Compound	Space group	Method	Result
ScVO4	P21/c	r²SCAN shifted to the HSE06 gap	refractive index at 589 nm for light polarized at 7° to a 2.85; index of refraction for b-polarized light (589 nm) 2.93; RI at 589 nm (close to the ab-plane normal) 3.22
Na2HoTmSe4	P2/m	r²SCAN+rVV10 shifted to the HSE06 gap	RI (λ = 589 nm, ⊥ ab plane) 2.39; index of refraction for b-polarized light (589 nm) 2.57; refractive index at 589 nm for light polarized along a 2.57